DFT results

B2 RhAl by MACE-MPA-0 (machine-learned potential) → cell volume 27.03 Å³, number of atoms in the cell 2